Computed values

NaMn2AcF8 (I-4) was studied in r2SCAN+U, where its convex hull distance ΔE_hull equals 71 meV atom⁻¹, its mass density equals 4.91 g/cc and its formation enthalpy with spin-orbit coupling equals -3.436 eV per atom.
cubic Ra2LuPuO6 (Fm-3m, no. 225) was studied in DFT (r2SCAN), where its convex hull distance ΔE_hull equals 0.0 meV atom⁻¹, its cohesive energy (E_coh) equals 6.06 eV per atom, its mass density equals 9.76 g/cc and its formation enthalpy with spin-orbit coupling equals -3.351 eV per atom.